| Compound | Space group | Functional | Result |
|---|---|---|---|
| MnTmO₃ | No. 62 | r2SCAN+U | shear modulus 80 GPa; Young's modulus 209 GPa |
| PtFe₅ | No. 65 | r2SCAN | interband ε2 (3 eV) 14; interband ε2 (5 eV) 5.8 |